DFT-r2SCAN run on SrLa₂YRu in P4/mmm, no. 123 finished: plasma frequency = 2.82 eV, rms Fermi velocity = 3.54 ×10⁵ m/s, resistivity times mean free path = 22.8 ×10⁻¹⁶ Ω m², lowest plasma frequency = 2.49 eV, highest plasma frequency = 2.97 eV, resistivity times mean free path along best axis = 21.1 ×10⁻¹⁶ Ω m²
DFT-r2SCAN run on La₂CuIrO₆ in C2/m, no. 12 finished: sizes of spin moments (with spin-orbit coupling, Cu) = 0.60 μB